{"compound": "Mg2NbN3", "space_group": "Cmc21, orthorhombic", "method": "HSE06", "calculated min. direct gap [eV]": 3.96, "calculated band gap including spin-orbit coupling [eV]": 3.79}